DFT results

Crystal	Symmetry	Functional	Cell volume [Å³]	Number of formula units Z	Volume per atom [Å³]
Cd2Hg2ZnS5	Cm	MACE-MPA-0 (machine-learned potential)	504.9	2	25.25